First-principles data

Compound  Space group  Functional  Density of states at the Fermi level [per eV per atom]
RhCoGe  P4/nmm  DFT-r2SCAN  0.34
Ta4Ti2C3As3  C2/c  DFT-r2SCAN  0.22
La6IrZn5  Cmmm  DFT-r2SCAN  0.75
Ga8Ag4La  I4/mmm  DFT-r2SCAN  0.31
RhCa2  C2/m  DFT-r2SCAN  0.48
AgPd3K2  R-3m  DFT-r2SCAN  0.31
V2CS2  R-3m  r²SCAN+rVV10  0.31
In2Pt4Ba3  C2/m  DFT-r2SCAN  0.34
Ga3RhV12  Pmmm  DFT-r2SCAN  1.03
Rh3Mg2Sb2  R3m  DFT-r2SCAN  0.19
Y6PTe3Se2  C2/m  r²SCAN+rVV10  0.38
Zr4NbAl3  C2/m  DFT-r2SCAN  0.77